DFT results

Formula & Symmetry & Theory & Remark & Result \\
\hline
CdNd$_2$O$_2$Se$_2$ & P4$_2$/nmc & r2SCAN+rVV10 & - & unit cell volume 296.8 Å³; number of formula units Z 2 \\
Al$_4$Cu$_5$W & P4/mmm & DFT (r2SCAN) & - & unit cell volume 129.4 Å³; number of atoms in the cell 10 \\
AlGaNi$_2$Co$_2$Ti$_2$ & P-4m2 & DFT (PBEsol) & - & unit-cell volume (8 atoms) 96.79 Å³; volume per atom 12.10 Å³ \\
SnCaSr & P-62m & DFT (PBEsol) & - & unit-cell volume 305.4 Å³; number of formula units Z 3 \\
Au$_4$TaMg$_3$ & P4/mmm & BLYP & - & unit cell volume (Z = 1) 148.2 Å³ \\
AlTi$_4$N$_3$ MAX phase & - & DFT (PBEsol) & - & unit cell volume (Z = 2) 177.1 Å³ \\
FeKF$_3$ & P4/mmm & DFT (PBEsol) & - & unit cell volume (Z = 1) 68.05 Å³; volume per atom 13.61 Å³ \\
AlWTaTi & F-43m & DFT (r2SCAN) & - & unit cell volume (16 atoms) 262.2 Å³ \\
TiNb$_2$Sr$_3$O$_9$ & P-3m1 & WC & - & cell volume 189.8 Å³; number of formula units Z 1 \\
Sc$_3$AsSe$_2$ & C2/m & DFT (r2SCAN) & - & volume of the conventional unit cell 491.8 Å³; number of formula units Z 4 \\
W$_4$TiC$_5$ & R-3m & DFT (PBE) & - & unit cell volume (hexagonal axes) 310.2 Å³; number of formula units Z 3 \\
TaNbP2 & Pmm2 & DFT (r2SCAN) & - & volume of the unit cell 126.7 Å³; number of formula units Z 2 \\
Ca$_5$B$_3$O$_9$F & Cm & PET-OMat-S (machine-learned potential) & - & conventional cell volume 467.1 Å³; number of formula units Z 2 \\
SnCoAgO$_4$ & Imma & PBE+U & - & unit cell volume (28 atoms) 342.4 Å³ \\
In2Al2PSbAs2 & Pm & hybrid DFT (HSE06) & - & cell volume V 210.6 Å³; number of atoms in the cell 8; volume per atom 26.32 Å³ \\
Rb2TeBr4I2 & I4/m & PET-MAD-S 1.6 (machine-learned potential) & - & volume of the conventional unit cell 697.4 Å³; number of formula units Z 2 \\
CsF & F-43m & DFT (PBE) & - & cell volume (8 atoms) 294.2 Å³ \\
AlMn$_8$NbHf$_2$ & P3m1 & DFT (r2SCAN) & - & volume of the unit cell 182.6 Å³; number of formula units Z 1 \\
Nb$_4$Sr$_5$O$_{15}$ & P-3m1 & MACE-MPA-0 (machine-learned potential) & - & unit-cell volume 333.5 Å³; number of formula units Z 1 \\
GaCuSTe & C2 & DFT (PBEsol) & - & cell volume 359.4 Å³; number of atoms in the cell 16 \\
CuP2 & P21/c & PBE+D3 & - & unit cell volume (12 atoms) 186.4 Å³ \\
BeCN$_2$ & R3m & DFT (r2SCAN) & - & cell volume (hexagonal axes) 314.6 Å³; number of atoms in the cell 36 \\
HgLa$_3$O & Pm-3m & MACE-MPA-0 (machine-learned potential) & - & unit-cell volume (Z = 1) 127.3 Å³ \\
Sn$_4$Te$_4$SSe$_3$ & Cm & DFT (LDA) & - & conventional cell volume 630.1 Å³; number of formula units Z 2 \\
ZnCr2ZrSe6 & Cm & r2SCAN+rVV10 & - & volume of the unit cell 3555 Å³; number of atoms in the cell 160 \\
Ta4MoRuC2N4 & #8 & AM05 & - & unit cell volume (Z = 2) 269.5 Å³; volume per atom 11.23 Å³ \\
CuLa$_4$P$_4$O & Cm & r2SCAN+rVV10 & - & unit cell volume 1866 Å³; number of atoms in the cell 80 \\
TiCoNi2 & P4/mmm & mBEEF & - & conventional cell volume 45.15 Å³; number of formula units Z 1; volume per atom 11.29 Å³ \\
ordered ZnSe$_{0.5}$Te$_{0.5}$ & R3m & SevenNet-0 (machine-learned potential) & - & unit-cell volume (hexagonal axes, 12 atoms) 318.7 Å³ \\
Al$_3$PAsSb & Cm & SevenNet-0 (machine-learned potential) & - & unit cell volume (12 atoms) 291.1 Å³; volume per atom 24.26 Å³ \\
MnPb2 & I4/mcm & DFT (r2SCAN) & not the ground state & conventional cell volume 299.5 Å³; number of atoms in the cell 12 \\
TaNbHfN3 & Amm2 & SevenNet-0 (machine-learned potential) & - & volume of the unit cell (12 atoms) 136.2 Å³ \\